Calculated properties

| Formula | Space group | Theory | Remark | Result |
|---|---|---|---|---|
| KOsOBr$_{4}$ | C2/m, monoclinic | r2SCAN+rVV10 | - | unit cell volume 350.8 Å³; number of formula units Z 2; volume per atom 25.06 Å³ |
| Cs$_{2}$AuBr$_{4}$ | Cmmm, orthorhombic | r2SCAN+rVV10 | - | unit cell volume (Z = 4) 1055 Å³; volume per atom 37.69 Å³ |
| PtIr$_{2}$Cu$_{3}$ | P$\bar{6}$m2, hexagonal | MACE-MPA-0 (machine-learned potential) | - | unit cell volume (6 atoms) 81.18 Å³; volume per atom 13.53 Å³ |
| Sn$_{6}$SSe$_{3}$Te$_{2}$ | C2/m, monoclinic | r2SCAN+rVV10 | - | unit cell volume 670.4 Å³; number of formula units Z 2; volume per atom 27.93 Å³ |
| BaSrHfZrO6 | Pmmm | MACE-MPA-0 (machine-learned potential) | - | unit cell volume 148.1 Å³; number of atoms in the cell 10 |
| Cu$_{2}$CdGeSe$_{2}$Te$_{2}$ | Fmm2, orthorhombic | PET-MAD-S 1.6 (machine-learned potential) | - | unit cell volume 827.3 Å³; number of formula units Z 4 |
| Nb$_{5}$Mn$_{4}$Rh | P4/mmm, tetragonal | r²SCAN | - | unit cell volume 145.5 Å³; number of atoms in the cell 10 |
| indium monotelluride | P$\bar{6}$m2, hexagonal | PET-OMAD-S+D3(BJ) (machine-learned potential) | - | unit cell volume (8 atoms) 261.3 Å³ |
| Tl$_{2}$GeClBr$_{3}$ | Immm, orthorhombic | GAM | - | unit cell volume (14 atoms) 513.1 Å³ |
| Heusler LiNi$_{2}$Sn | - | PET-OMat-S (machine-learned potential) | - | unit cell volume (16 atoms) 214.9 Å³ |
| Ba$_{3}$Ga$_{2}$Te$_{6}$ | C2/c, monoclinic | r2SCAN+rVV10 | - | unit cell volume (44 atoms) 1609 Å³; volume per atom 36.57 Å³ |
| Ta$_{5}$Ru | Cmmm, orthorhombic | GGA-PBEsol | - | unit cell volume (Z = 2) 201.7 Å³ |
| Ba$_{2}$Mg$_{4}$CoPt | Pm, monoclinic | MACE-MPA-0 (machine-learned potential) | - | unit cell volume 645.0 Å³; number of atoms in the cell 24; volume per atom 26.88 Å³ |
| vanadium aluminum carbide MAX phase | P6$_{3}$/mmc, hexagonal | GGA-PBE | - | unit cell volume 96.14 Å³; number of atoms in the cell 8 |
| Cs$_{2}$PdC$_{2}$ | P$\bar{3}$m1, trigonal | DFT-LDA | - | unit cell volume (5 atoms) 133.5 Å³ |
| Na$_{2}$BeSiO$_{4}$ | P2$_{1}$/c, monoclinic | r²SCAN | - | unit cell volume 343.4 Å³; number of atoms in the cell 32 |
| FeGa$_{2}$Sn | P4/mmm, tetragonal | r²SCAN | - | unit cell volume 72.96 Å³; number of atoms in the cell 4 |
| Pb$_{3}$SrO$_{4}$ | Pm$\bar{3}$m, cubic | HSE03 | - | unit cell volume 140.5 Å³; number of formula units Z 1 |
| Cu$_{3}$Al$_{5}$ | Amm2, orthorhombic | r²SCAN | - | unit cell volume 224.7 Å³; number of atoms in the cell 16 |
| AgCuPdSn | Pm, monoclinic | GGA-PBEsol | - | unit cell volume 127.2 Å³; number of atoms in the cell 8; volume per atom 15.90 Å³ |
| YGa | Cmcm, orthorhombic | GGA-PBE | - | unit cell volume (8 atoms) 193.0 Å³ |
| Zr$_{2}$CuGa$_{3}$ | P6$_{3}$/mmc, hexagonal | r²SCAN | - | unit cell volume 197.4 Å³; number of formula units Z 2; volume per atom 16.45 Å³ |
| 15R-zinc sulphide | R3m, rhombohedral | Stillinger-Weber (force field) | - | unit cell volume (hexagonal axes) 592.5 Å³; number of atoms in the cell 30 |
| rock-salt NaF | Fm-3m | r²SCAN | - | unit cell volume (8 atoms) 96.96 Å³ |
| Nd$_{2}$PdPb | Pm, monoclinic | r²SCAN | - | unit cell volume (76 atoms) 2101 Å³ |
| Ir2PtPd | P4/mmm | mBEEF | - | unit cell volume (Z = 1) 56.14 Å³ |
| Sn$_{2}$Cu | C2/c, monoclinic | HSE12 | - | unit cell volume (Z = 4) 265.6 Å³; volume per atom 22.13 Å³ |
| ordered Mg$_{1.5}$Zn$_{0.5}$GeO$_{4}$ | R$\bar{3}$m, rhombohedral | r²SCAN | - | unit cell volume (hexagonal axes, 42 atoms) 424.1 Å³ |
| Sc2InGaN4 | P2/m | GGA-PBEsol | - | unit cell volume 88.66 Å³; number of atoms in the cell 8 |
| LaTlInSbSe4 | P2/m | r2SCAN0 | - | unit cell volume (8 atoms) 241.5 Å³; volume per atom 30.19 Å³ |
| CdZnTeSe | R3m, rhombohedral | DFT-LDA | - | unit cell volume (hexagonal axes) 325.6 Å³; number of formula units Z 3 |
| PtMn | P4/mmm | MACE-MPA-0 (machine-learned potential) | doubtful: it relaxed to a cell whose proportions differ from the given one's by over 8% | unit cell volume (Z = 1) 30.02 Å³ |